Simulation summary

Crystal & Space group & Functional & Remark & Result \\
\hline
Cd$_{2}$OTe & I-42d, #122 & r2SCAN & without scattering by electrons & a-axis lattice thermal conductivity at 300 K (r2SCAN, phonon BTE) 2.43 W/(m K); r2SCAN lattice thermal conductivity κ$_{L}$ in the b direction at 300 K from the phonon Boltzmann equation 2.43 W/(m K); c-axis lattice thermal conductivity at 300 K from the Boltzmann transport equation with r2SCAN 2.34 W/(m K); directionally averaged lattice thermal conductivity κ$_{l}$ at 300 K for a monoisotopic composition (Peierls–Boltzmann equation, r2SCAN) 2.43 W/(m K); largest principal value of the r2SCAN BTE lattice thermal conductivity tensor at 300 K 2.43 W/(m K) \\
strontium tin sulfide (Sr$_{2}$SnS$_{4}$) & Pnma, #62 & r2SCAN & - & a-axis lattice thermal conductivity at 300 K (r2SCAN, phonon BTE) 1.62 W/(m K); r2SCAN lattice thermal conductivity κ$_{L}$ in the b direction at 300 K from the phonon Boltzmann equation 2.64 W/(m K); c-axis lattice thermal conductivity at 300 K from the Boltzmann transport equation with r2SCAN 2.93 W/(m K); thermal-conductivity-weighted median phonon mean free path at 300 K from r2SCAN BTE calculations 50.3 nm; directionally averaged lattice thermal conductivity κ$_{l}$ at 300 K for a monoisotopic composition (Peierls–Boltzmann equation, r2SCAN) 2.43 W/(m K); four-phonon contribution to the total scattering rate of heat-carrying phonons at 300 K (BTE, r2SCAN) 10.3 % \\
Lu$_{3}$Sb$_{5}$O$_{12}$ & I-43m, #217 & r2SCAN & - & a-axis lattice thermal conductivity at 300 K (r2SCAN, phonon BTE) 1.25 W/(m K); r2SCAN lattice thermal conductivity κ$_{L}$ in the b direction at 300 K from the phonon Boltzmann equation 1.25 W/(m K); c-axis lattice thermal conductivity at 300 K from the Boltzmann transport equation with r2SCAN 1.25 W/(m K); thermal-conductivity-weighted median phonon mean free path at 300 K from r2SCAN BTE calculations 21.9 nm; directionally averaged lattice thermal conductivity κ$_{l}$ at 300 K for a monoisotopic composition (Peierls–Boltzmann equation, r2SCAN) 1.28 W/(m K); four-phonon contribution to the total scattering rate of heat-carrying phonons at 300 K (BTE, r2SCAN) 12.2 % \\
ordered In$_{0.5}$Ga$_{0.5}$As$_{0.5}$P$_{0.5}$ & R3m, #160 & r2SCAN+rVV10 & - & a-axis lattice thermal conductivity at 300 K (r2SCAN, phonon BTE) 22.52 W/(m K); r2SCAN lattice thermal conductivity κ$_{L}$ in the b direction at 300 K from the phonon Boltzmann equation 22.52 W/(m K); c-axis lattice thermal conductivity at 300 K from the Boltzmann transport equation with r2SCAN 20.28 W/(m K); thermal-conductivity-weighted median phonon mean free path at 300 K from r2SCAN BTE calculations 240.8 nm; directionally averaged lattice thermal conductivity κ$_{l}$ at 300 K for a monoisotopic composition (Peierls–Boltzmann equation, r2SCAN) 21.95 W/(m K); four-phonon contribution to the total scattering rate of heat-carrying phonons at 300 K (BTE, r2SCAN) 14.4 % \\
Zn2MoO4(SeO3) & P21 & r2SCAN & - & a-axis lattice thermal conductivity at 300 K (r2SCAN, phonon BTE) 1.40 W/(m K); r2SCAN lattice thermal conductivity κ$_{L}$ in the b direction at 300 K from the phonon Boltzmann equation 1.07 W/(m K); c-axis lattice thermal conductivity at 300 K from the Boltzmann transport equation with r2SCAN 1.07 W/(m K); thermal-conductivity-weighted median phonon mean free path at 300 K from r2SCAN BTE calculations 11.9 nm; directionally averaged lattice thermal conductivity κ$_{l}$ at 300 K for a monoisotopic composition (Peierls–Boltzmann equation, r2SCAN) 1.19 W/(m K); four-phonon contribution to the total scattering rate of heat-carrying phonons at 300 K (BTE, r2SCAN) 24.9 % \\
potassium tin antimonide (KSnSb) & P6$_{3}$mc, #186 & r2SCAN+rVV10 & - & a-axis lattice thermal conductivity at 300 K (r2SCAN, phonon BTE) 2.79 W/(m K); r2SCAN lattice thermal conductivity κ$_{L}$ in the b direction at 300 K from the phonon Boltzmann equation 2.79 W/(m K); c-axis lattice thermal conductivity at 300 K from the Boltzmann transport equation with r2SCAN 1.62 W/(m K); thermal-conductivity-weighted median phonon mean free path at 300 K from r2SCAN BTE calculations 35.2 nm; directionally averaged lattice thermal conductivity κ$_{l}$ at 300 K for a monoisotopic composition (Peierls–Boltzmann equation, r2SCAN) 2.42 W/(m K); four-phonon contribution to the total scattering rate of heat-carrying phonons at 300 K (BTE, r2SCAN) 16.9 % \\
zircon-type ScPO4 & I41/amd & r2SCAN & - & a-axis lattice thermal conductivity at 300 K (r2SCAN, phonon BTE) 14.41 W/(m K); r2SCAN lattice thermal conductivity κ$_{L}$ in the b direction at 300 K from the phonon Boltzmann equation 14.41 W/(m K); c-axis lattice thermal conductivity at 300 K from the Boltzmann transport equation with r2SCAN 22.28 W/(m K); thermal-conductivity-weighted median phonon mean free path at 300 K from r2SCAN BTE calculations 29.3 nm; directionally averaged lattice thermal conductivity κ$_{l}$ at 300 K for a monoisotopic composition (Peierls–Boltzmann equation, r2SCAN) 17.06 W/(m K); four-phonon contribution to the total scattering rate of heat-carrying phonons at 300 K (BTE, r2SCAN) 6.4 % \\
LiCaN & Pnma & r2SCAN & - & a-axis lattice thermal conductivity at 300 K (r2SCAN, phonon BTE) 8.23 W/(m K); r2SCAN lattice thermal conductivity κ$_{L}$ in the b direction at 300 K from the phonon Boltzmann equation 11.87 W/(m K); c-axis lattice thermal conductivity at 300 K from the Boltzmann transport equation with r2SCAN 6.91 W/(m K); thermal-conductivity-weighted median phonon mean free path at 300 K from r2SCAN BTE calculations 24.2 nm; directionally averaged lattice thermal conductivity κ$_{l}$ at 300 K for a monoisotopic composition (Peierls–Boltzmann equation, r2SCAN) 9.16 W/(m K); four-phonon contribution to the total scattering rate of heat-carrying phonons at 300 K (BTE, r2SCAN) 3.0 % \\
ordered Mg$_{0.4}$Cd$_{0.2}$Zn$_{0.4}$S & I-4m2, #119 & r2SCAN & - & a-axis lattice thermal conductivity at 300 K (r2SCAN, phonon BTE) 10.74 W/(m K); r2SCAN lattice thermal conductivity κ$_{L}$ in the b direction at 300 K from the phonon Boltzmann equation 10.74 W/(m K); c-axis lattice thermal conductivity at 300 K from the Boltzmann transport equation with r2SCAN 6.42 W/(m K); thermal-conductivity-weighted median phonon mean free path at 300 K from r2SCAN BTE calculations 92.2 nm; directionally averaged lattice thermal conductivity κ$_{l}$ at 300 K for a monoisotopic composition (Peierls–Boltzmann equation, r2SCAN) 9.61 W/(m K); four-phonon contribution to the total scattering rate of heat-carrying phonons at 300 K (BTE, r2SCAN) 12.6 % \\
TiSe$_{2}$O$_{6}$ & P2$_{1}$/c, #14 & r2SCAN & - & a-axis lattice thermal conductivity at 300 K (r2SCAN, phonon BTE) 1.75 W/(m K); r2SCAN lattice thermal conductivity κ$_{L}$ in the b direction at 300 K from the phonon Boltzmann equation 1.50 W/(m K); c-axis lattice thermal conductivity at 300 K from the Boltzmann transport equation with r2SCAN 1.08 W/(m K); thermal-conductivity-weighted median phonon mean free path at 300 K from r2SCAN BTE calculations 2.0 nm; directionally averaged lattice thermal conductivity κ$_{l}$ at 300 K for a monoisotopic composition (Peierls–Boltzmann equation, r2SCAN) 1.47 W/(m K); four-phonon contribution to the total scattering rate of heat-carrying phonons at 300 K (BTE, r2SCAN) 29.5 % \\